Calculated properties

With DFT-r2SCAN, we obtain for MnZn8 [I4/mmm] a smallest zinc–zinc separation d_min of 2.68 angstrom and a minimum Mn–Zn interatomic distance of 2.71 angstrom.
With DFT-r2SCAN, we obtain for tetragonal IrRhLaP2 [P4/nmm] a minimum Ir–P interatomic distance of 2.36 angstrom, a minimum Rh–P interatomic distance of 2.49 angstrom and a minimum La–P interatomic distance of 3.14 angstrom.
Calculations on Sc4AuGeO [Cmcm] with DFT-r2SCAN yield a minimum Sc–O interatomic distance of 2.12 angstrom, a minimum Sc–Au interatomic distance of 2.69 angstrom and a minimum Sc–Ge interatomic distance of 2.77 angstrom.
With DFT-r2SCAN, we obtain for orthorhombic Mn2Si [Pnma] a minimum Mn–Si interatomic distance of 2.39 angstrom.
With r2SCAN+U, we obtain for monoclinic V3LiNa4O8 [C2/m] a minimum V–O interatomic distance of 1.89 angstrom, a minimum Li–O interatomic distance of 2.07 angstrom and a minimum Na–O interatomic distance of 2.25 angstrom.
With DFT-r2SCAN, we obtain for monoclinic PuUCa2P4 [P2/m] a minimum U–P interatomic distance of 2.76 angstrom, a minimum Pu–P interatomic distance of 2.83 angstrom and a minimum Ca–P interatomic distance of 2.94 angstrom.
Calculations on ZnSb [Imm2] with r2SCAN+rVV10 yield a minimum Zn–Sb interatomic distance of 2.61 angstrom.
Calculations on monoclinic CuAl2P4O14 [P2_1/c] with r2SCAN+U yield a minimum P–O interatomic distance of 1.48 angstrom, a minimum Al–O interatomic distance of 1.83 angstrom and a minimum Cu–O interatomic distance of 1.92 angstrom.
Calculations on trigonal Fe2Ac3LiO9 [P-3m1] with r2SCAN+U yield a minimum Fe–O interatomic distance of 1.87 angstrom, a minimum Li–O interatomic distance of 2.04 angstrom and a minimum Ac–O interatomic distance of 2.74 angstrom.
Calculations on monoclinic La2BaF8 [C2/m] with DFT-r2SCAN yield a minimum La–F interatomic distance of 2.35 angstrom and a minimum Ba–F interatomic distance of 2.64 angstrom.
With r2SCAN+rVV10, we obtain for Ba2CuAgP2 [P-6m2] a minimum Ag–P interatomic distance of 2.51 angstrom, a minimum Cu–P interatomic distance of 2.51 angstrom and a minimum Ba–Cu interatomic distance of 3.35 angstrom.
Calculations on LiC6 [P6/mmm] with DFT-r2SCAN yield a smallest carbon–carbon separation d_min of 1.43 angstrom and a minimum Li–C interatomic distance of 2.33 angstrom.
With DFT-r2SCAN, we obtain for Y4Rh7Ga6 [Im-3m] a minimum Rh–Ga interatomic distance of 2.58 angstrom and a minimum Y–Rh interatomic distance of 2.96 angstrom.
Calculations on trigonal MgErNaCl6 [P-31c] with r2SCAN+rVV10 yield a minimum Mg–Cl interatomic distance of 2.50 angstrom, a minimum Er–Cl interatomic distance of 2.61 angstrom and a minimum Na–Cl interatomic distance of 2.80 angstrom.
Calculations on AgNpCl6 [C2/m] with r2SCAN+rVV10 yield a minimum Np–Cl interatomic distance of 2.51 angstrom and a minimum Ag–Cl interatomic distance of 2.65 angstrom.
Calculations on TmZrSb [I4/mmm] with DFT-r2SCAN yield a smallest zirconium–zirconium separation d_min of 3.00 angstrom, a minimum Zr–Sb interatomic distance of 3.07 angstrom and a minimum Tm–Sb interatomic distance of 3.08 angstrom.
Calculations on monoclinic YErNa2Te4 [P2/m] with r2SCAN+rVV10 yield a minimum Er–Te interatomic distance of 3.06 angstrom, a minimum Y–Te interatomic distance of 3.08 angstrom and a minimum Na–Te interatomic distance of 3.19 angstrom.
With DFT-r2SCAN, we obtain for Sc3Zn7Ga4 [C2/m] a minimum Zn–Ga interatomic distance of 2.42 angstrom, a smallest zinc–zinc separation d_min of 2.54 angstrom and a minimum Sc–Ga interatomic distance of 2.93 angstrom.
Calculations on monoclinic Pt3PdCo [C2/m] with DFT-r2SCAN yield a smallest platinum–platinum separation d_min of 2.66 angstrom, a minimum Co–Pt interatomic distance of 2.68 angstrom, a minimum Co–Pd interatomic distance of 2.70 angstrom and a minimum Pd–Pt interatomic distance of 2.70 angstrom.
Calculations on orthorhombic Sn2CeS4 [Cmcm] with DFT-r2SCAN yield a minimum Sn–S interatomic distance of 2.75 angstrom and a minimum Ce–S interatomic distance of 2.80 angstrom.
Calculations on RbNdO2 [R-3m] with DFT-r2SCAN yield a minimum Nd–O interatomic distance of 2.42 angstrom and a minimum Rb–O interatomic distance of 2.96 angstrom.
With r2SCAN+U, we obtain for triclinic LiMnC2O6 [P-1] a minimum C–O interatomic distance of 1.26 angstrom, a minimum Mn–O interatomic distance of 1.95 angstrom and a minimum Li–O interatomic distance of 2.06 angstrom.
Calculations on triclinic PdTe2Se4I2 [P-1] with r2SCAN+rVV10 yield a smallest selenium–selenium separation d_min of 2.37 angstrom, a minimum Pd–Te interatomic distance of 2.57 angstrom and a minimum Pd–I interatomic distance of 2.64 angstrom.
With r2SCAN+U, we obtain for orthorhombic CoFrO2 [Cmcm] a minimum Co–O interatomic distance of 1.83 angstrom and a minimum Fr–O interatomic distance of 3.03 angstrom.